{"formula": "orthorhombic nickel arsenate", "xc": "r²SCAN (on a learned potential's structures, which DFT didn't relax again where its forces were small, with any size correction from that potential's own relaxations)", "interstitial Cu migration barrier along the lowest-energy path [eV]": 0.899}